Calculated properties

HSE03 run on LiAs3O8 [C2/m, monoclinic] finished: computed band gap = 2.88 eV
DFT-HSE06 run on Sc2MnTeO8 [Cmmm, orthorhombic] finished: computed band gap = 2.28 eV
DFT-r2SCAN run on Ta2Ru3Rh3 [Pmmm] finished: computed band gap = 0.00 eV
DFT-HSE06 run on BaSrNbWO6 [F-43m] finished: computed band gap = 0.24 eV
GW (G0W0 from PBEsol) run on hexagonal close-packed aluminium, +5.4% shear strain between [0001] and [11-20] finished: computed band gap = 0.00 eV [measured: unstrained Al (phase not stated): band gap 0 eV (a metal, no gap)]
DFT-HSE06 run on Li2EuYF8 [I-4] finished: computed band gap = 5.43 eV
r²SCAN+rVV10 run on C8H10O8 [P21/c, monoclinic] finished: computed band gap = 2.21 eV
DFT-HSE06 run on C8H16FeN4Na2O4S2 [P21/c, monoclinic] finished: computed band gap = 5.22 eV
DFT-HSE06 run on CdSc2Se4 [Fd-3m] finished: computed band gap = 1.35 eV
DFT-HSE06 run on SnMgBi2O6 [R3, rhombohedral] finished: computed band gap = 4.24 eV
DFT-r2SCAN run on Ba3Sc2P4O16 [P21/c, monoclinic] finished: computed band gap = 5.46 eV
DFT-r2SCAN run on CaAlB3O7 [Cmme] finished: computed band gap = 5.94 eV
DFT-HSE06 run on TaIrO4 [P21/c, monoclinic] finished: computed band gap = 1.56 eV
DFT-HSE06 run on NbK3Te2S2 [Fmm2, orthorhombic] finished: computed band gap = 2.04 eV
DFT-HSE06 run on MnMgAg2Cl6 [R3, rhombohedral] finished: computed band gap = 4.39 eV
DFT-HSE06 run on MgLiKS2 [C2/m, monoclinic] finished: computed band gap = 4.05 eV
DFT-HSE06 run on CuAgSb2S4 [P21/m, monoclinic] finished: computed band gap = 1.59 eV
HSE06@PBE run on GaInSe2 [P3m1, trigonal] finished: computed band gap = 1.14 eV
DFT (LDA) run on Ni3GeS4 [Fmm2] finished: computed band gap = 0.00 eV
DFT-r2SCAN run on Pd5Te2 [C2/c, monoclinic] finished: computed band gap = 0.00 eV
HISS run on rhombohedral tetraboron carbide, on the r2SCAN structure finished: computed band gap = 2.98 eV [measured: band gap 2.1 eV (rhombohedral, 298 K, listed as direct)]
optPBE-vdW run on C5Cl3MnO5Sn [P21/c, monoclinic], +2% biaxial strain in the (001) plane finished: computed band gap = 3.41 eV
DFT-HSE06 run on RuAgRbCl6 [C2, monoclinic] finished: computed band gap = 1.42 eV
AM05 run on Bi3Ba6S2 [I4/mmm, tetragonal] finished: computed band gap = 0.00 eV
DFT-HSE06 run on CdErCsTe3 [Cmcm, orthorhombic] (remark: 4f levels left out) finished: computed band gap = 2.20 eV
DFT-r2SCAN run on InPd2 [C2/m, monoclinic] finished: computed band gap = 0.00 eV
DFT-HSE06 run on Sn2Hg3K2S8 [Aea2, orthorhombic] finished: computed band gap = 2.14 eV [measured: band gap 2.39 eV (α, orthorhombic)]
PBE0 run on AlAuZr [F-43m, cubic] finished: computed band gap = 1.84 eV
DFT-HSE06 run on (C8H6O4)(C4H4N2) [P-1, triclinic] finished: computed band gap = 3.83 eV
DFT-r2SCAN run on MoTe2O7 [P21/c, monoclinic] finished: computed band gap = 3.16 eV
HSE06+D3(BJ) run on C23H11F5Se2S2 [P-1, triclinic] finished: computed band gap = 2.33 eV
DD-RSH-CAM run on SnSiO4 [Cmmm, orthorhombic], +1% biaxial strain in the (010) plane finished: computed band gap = 5.25 eV